According to r2SCAN meta-GGA, triclinic CaSi2B2O8 (space group P-1) has an average volume of calcium atoms by Bader partitioning of 11.3 Å3, an average volume of silicon atoms by Bader partitioning of 2.5 Å3, an average volume of boron atoms by Bader partitioning of 1.2 Å3 and an average volume of oxygen atoms by Bader partitioning of 11.2 Å3.

At the r2SCAN meta-GGA level, Nb6MnRu (space group I4/mmm) shows an average volume of niobium atoms by Bader partitioning of 16.6 Å3, an average volume of manganese atoms by Bader partitioning of 14.5 Å3 and an average volume of ruthenium atoms by Bader partitioning of 20.7 Å3.

At the r2SCAN meta-GGA level, CeCoAl4 (space group Pmma) shows an average volume of cerium atoms by Bader partitioning of 21.8 Å3, an average volume of cobalt atoms by Bader partitioning of 29.7 Å3 and an average volume of aluminum atoms by Bader partitioning of 13.4 Å3.

At the r2SCAN meta-GGA level, orthorhombic La2Rh2Ir3B4 (lanthanum rhodium iridium boride) (space group Fmmm) shows an average volume of lanthanum atoms by Bader partitioning of 19.3 Å3, an average volume of rhodium atoms by Bader partitioning of 16.1 Å3, an average volume of iridium atoms by Bader partitioning of 18.0 Å3 and an average volume of boron atoms by Bader partitioning of 8.3 Å3.